Computed values

Calculations on RhGa₅ (space group I4/mcm, tetragonal) with r2SCAN yield a density of states at the Fermi energy of 0.37 per eV per atom.

Calculations on Ce incorporated on the Li sublattice in Li₄UO₅ (space group I4/m, tetragonal) with r2SCAN with HSE06 band edges (remark: further charges may be stable) yield a number of unpaired spins in charge state +3 of 0.00 and a number of unpaired spins in charge state +2 of 1.

Calculations on Ru₄Rh₇Pt (space group P-1, triclinic) with r2SCAN yield a n(Ru 4d) per atom summed over filled states of 7.1, a normalized first moment of the occupied Ru 4d projected density of states about EF of -3.10 eV, a n(Rh 4d) per atom summed over filled states of 8.1, a normalized first moment of the occupied Rh 4d projected density of states about EF of -3.21 eV, a n(Pt 5d) per atom summed over filled states of 8.8 and a normalized first moment of the occupied Pt 5d projected density of states about EF of -4.05 eV.

Calculations on double perovskite strontium yttrium niobate (at a temperature of 600 K) with r2SCAN yield a phononic part of the thermal conductivity of 1.7 W/mK, a lattice thermal conductivity κ_pure of isotopically pure material of 1.7 W/mK, a lattice thermal conductivity of a polycrystal with 100 nm grains of 1.6 W/mK, a lattice component of thermal diffusivity of 0.61 mm²/s, a CV of 2.78 MJ/(m³ K) and a heat-capacity-weighted relative anharmonic linewidth (% of phonon frequency) of 8.0.

With HSE06 + SOC, we obtain for Zn0.5625Cd0.4375Se/MgSe on CdS0.75Se0.25(001) a conduction band offset ΔEc (positive if lower in the first layer) of 0.901 eV, a valence band offset ΔEv (positive if lower in the second layer) of 0.893 eV, a calculated Eg(first layer) of 1.737 eV and a calculated Eg(second layer) of 3.532 eV.

With r2SCAN, we obtain for La₂NiPd₃Ge₄ (space group P-4m2, tetragonal) an average Bader charge of La of 1.61 e, an average Bader charge of Ni of -0.28 e, an average Bader charge of Pd of -0.80 e and an average Bader charge of Ge of -0.13 e.

Calculations on Li₃YPt₂ (space group P-3m1, trigonal) with r2SCAN yield a formation enthalpy of -0.7 eV per atom.

Calculations on potassium astatide (KAt) (space group P6₃/mmc, hexagonal) with DSH yield a calculated VBM–CBM gap of 5.7 eV.

With r2SCAN with HSE06 band edges, we obtain for Co incorporated on the Ti sublattice in Sr₅Ti₂N₆ (space group C2/c, monoclinic) (remark: further charges may be stable) an E(-/2-) - E_VBM of 2.21 eV and an E_CBM - E(-/2-) of 0.38 eV.

With r2SCAN, we obtain for Ca₂Pd₄Ga₃Sn (space group P-4m2, tetragonal) a n(Pd 4d) per atom summed over filled states of 9.4, a normalized first moment of the occupied Pd 4d projected density of states about EF of -3.48 eV, a n(Ga 4s) per atom summed over filled states of 1.3, a normalized first moment of the occupied Ga 4s projected density of states about EF of -6.53 eV, a n(Ga 4p) per atom summed over filled states of 2.3 and a normalized first moment of the occupied Ga 4p projected density of states about EF of -2.89 eV.

Calculations on strontium pernitride (SrN₂) (space group I4/mmm, tetragonal) with r2SCAN yield an avg. on-site spring constant k of Sr of 99 N/m and an avg. on-site spring constant k of N of 327 N/m.

With PBEsol, we obtain for lanthanum copper oxysulfide (LaCuOS) (space group P4/nmm, tetragonal) a formation enthalpy of -2.1 eV per atom.

Calculations on the (1 0 5) face of BaCu₂S₂ (space group I4₁/amd, tetragonal) with r2SCAN yield an E_surf of 0.4 J/m².

With r2SCAN+rVV10, we obtain for the (1 0 -1) face of calcium diantimonide (CaSb₂) (space group P2₁/m, monoclinic) (Ca-terminated, with Sb beneath) an E_surf of 0.8 J/m².

With r2SCAN, we obtain for Ni₆RhZn₂ (space group C2/m, monoclinic) a bulk resistivity times mean free path along the axis where the product is largest of 10.9 ×10⁻¹⁶ Ω m² and a current spin polarization of 62 %.

With r2SCAN+U, we obtain for Ra2CaPuO6 (space group C2/m) an average QTAIM atomic volume of Ra of 26.9 Å^3, an average QTAIM atomic volume of Ca of 11.2 Å^3, an average QTAIM atomic volume of Pu of 13.4 Å^3 and an average QTAIM atomic volume of O of 14.7 Å^3.

With EAM (force field), we obtain for TaW₂Mo (space group Immm, orthorhombic) (remark: without LO-TO splitting) a highest-frequency Γ mode without LO–TO splitting of 239 cm⁻¹.

With r2SCAN, we obtain for LaVGe3 (space group P63/mmc) a bulk modulus K of 90 GPa.

With r2SCAN, we obtain for ordered Ta₀.₅Nb₀.₅Ni₂Ir (space group Amm2, orthorhombic) an absorptive part of the interband relative permittivity at 0.5 eV of 51, an absorptive part of the interband relative permittivity at 0.75 eV of 43, an absorptive part of the interband relative permittivity at 1 eV of 44, an absorptive part of the interband relative permittivity at 1.25 eV of 38, an absorptive part of the interband relative permittivity at 1.5 eV of 39 and an absorptive part of the interband relative permittivity at 2 eV of 34.

With r2SCAN+U, we obtain for Ag₅Fe₂F₁₂ (space group C2/m, monoclinic) a convex hull distance ΔE_hull of 52 meV per atom and a crystal density of 5.31 g/cm³.

With r2SCAN, we obtain for MgZn2F6 (space group P42/mnm) (at 300 K) a κL ∥ a (within one 100 nm grain) of 5.4 W/mK, a lattice thermal conductivity along the b axis within a single 100 nm grain of 5.4 W/mK and a κL along c in a single 100 nm grain of 6.1 W/mK.

With HSE06 + SOC, we obtain for holes in Sc2O2S (space group P-3m1) a thermopower at 600 K for a doping level of 1e+18 cm⁻³ of 675 μV K⁻¹, a thermopower at 600 K for a doping level of 1e+19 cm⁻³ of 477 μV K⁻¹, a thermopower at 600 K for a doping level of 1e+20 cm⁻³ of 282 μV K⁻¹ and a thermopower at 600 K for a doping level of 1e+21 cm⁻³ of 101 μV K⁻¹.

With PBE, we obtain for PbSiO3 (space group P2/c) a formation enthalpy of -2.2 eV per atom. In the lab, it shows a formation enthalpy of -273.83 kcal/mol (alamosite).

Calculations on Sr₃MgI₆Br₂ (space group C2/m, monoclinic) with r2SCAN+rVV10 yield a formation enthalpy of -1.8 eV per atom.